[r2SCAN with spin–orbit coupling] alpha-titanium aluminum carbide 312, p-type conduction (remark: The undoped crystal's own electrons and holes change the coefficient by 10 μV/K or more up to 10²¹ per cm³ at 300 K, up to 10²¹ at 600 K and up to 10²¹ at 900 K, and the second set's often at heavier doping and lower temperature too. Those values hang on the overlap, and on giving electrons and holes the same relaxation time. r2SCAN can close a real gap. HSE06 gives these bands no gap): thermopower at 300 K for a doping level of 1e+18 cm⁻³ = 12 μV/K, thermopower at 300 K for a doping level of 1e+19 cm⁻³ = 12 μV/K, thermopower at 300 K for a doping level of 1e+20 cm⁻³ = 12 μV/K, thermopower at 300 K for a doping level of 1e+21 cm⁻³ = 13 μV/K